Computed values

r²SCAN run on La3Cu3Ga [No. 63] finished: ε″ (interband, 3 eV) = 7.5, ε″ (interband, 5 eV) = 7.3
r²SCAN run on Nb2Ru4Zn3 [P-3m1] finished: V_zz at the Nb nucleus = 3.48 ×10²¹ V/m², electric field gradient asymmetry η at the niobium nucleus = 0.00, size of the Nb NMR quadrupolar coupling C_Q = 27.0 MHz, highest NQR transition frequency for Nb = 4.49 MHz
r²SCAN with HSE06 band edges run on cristobalite-type BPO4 [I-4], interstitial Cu (remark: further charges may be stable) finished: emission bandwidth at 300 K for hole capture by a center of charge -1 = 0.86 eV
r²SCAN run on TaRhAu2 [Pmma] finished: shear elastic modulus = 44.7 GPa, E = 124 GPa, Poisson ratio (ν) = 0.39, density ρ = 16.8 g/cc, bulk modulus (K) = 182 GPa, elastic anisotropy (universal index) = 0.88